Computed values

At the r²SCAN+rVV10 level, monoclinic PdVSe4 (space group C2/m) shows an average Bader charge of Pd of 0.30 e, an average Bader charge of V of 1.42 e and an average Bader charge of Se of -0.43 e.
At the r²SCAN+rVV10 level, trigonal CsHgRhCl6 (space group P312) shows an average Bader charge of Cs of 0.90 e, an average Bader charge of Hg of 0.93 e, an average Bader charge of Rh of 1.05 e and an average Bader charge of Cl of -0.48 e.
At the r²SCAN level, monoclinic CdNbO3F (space group P2_1/m) shows an average Bader charge of Cd of 1.44 e, an average Bader charge of Nb of 2.85 e, an average Bader charge of O of -1.17 e and an average Bader charge of F of -0.78 e.
According to r²SCAN, LaSc2O4 (space group Cmcm) has an average Bader charge of La of 1.89 e, an average Bader charge of Sc of 1.93 e and an average Bader charge of O of -1.44 e.
At the r²SCAN level, hexagonal Hf6NbSn2 (space group P-62m) shows an average Bader charge of Hf of 0.95 e, an average Bader charge of Nb of -1.98 e and an average Bader charge of Sn of -1.85 e.
At the r²SCAN+rVV10 level, tetragonal YOBr (space group P4/nmm) shows an average Bader charge of Y of 2.19 e, an average Bader charge of O of -1.41 e and an average Bader charge of Br of -0.78 e.
At the r²SCAN+U+rVV10 level, rhombohedral CsCu2PtCl8 (space group R-3) shows an average Bader charge of Cs of 0.88 e, an average Bader charge of Cu of 0.84 e, an average Bader charge of Pt of 1.05 e and an average Bader charge of Cl of -0.45 e.
According to r²SCAN+rVV10, triclinic C20H16Br2CuN8S2 (space group P-1) has an average Bader charge of Cu of 0.96 e, an average Bader charge of C of 0.22 e, an average Bader charge of N of -0.79 e, an average Bader charge of H of 0.08 e, an average Bader charge of S of 0.42 e and an average Bader charge of Br of -0.56 e.